Calculated properties

Pb5TeO8 (P21/c) was studied in r²SCAN, where its energy separation between the two highest valence bands equals 0.00 eV.
Within r²SCAN, CaB<sub>2</sub>O<sub>4</sub> (Cc) is found to have an energy separation between the two highest valence bands of 0.24 eV.
Within r2SCAN+rVV10, C<sub>3</sub>H<sub>10</sub>Cl<sub>2</sub>N<sub>2</sub> (P2<sub>1</sub>/c) is found to have an energy separation between the two highest valence bands of 0.00 eV.
Within r2SCAN+rVV10, C<sub>12</sub>H<sub>12</sub>BiBr<sub>3</sub>N<sub>2</sub> (P-1) is found to have an energy separation between the two highest valence bands of 0.08 eV.
AgV<sub>2</sub>F<sub>11</sub> (I4/mcm) was studied in r²SCAN, where its energy separation between the two highest valence bands equals 0.00 eV.
Within r²SCAN, TmLuCu<sub>2</sub>O<sub>2</sub>Se<sub>2</sub> (P4mm) is found to have an energy separation between the two highest valence bands of 0.00 eV.
Within r2SCAN+rVV10, K4Tb3YS8 (R-3m) is found to have an energy separation between the two highest valence bands of 0.00 eV.
SnS<sub>2</sub> (R-3m) was studied in r2SCAN+rVV10, where its energy separation between the two highest valence bands equals 0.05 eV.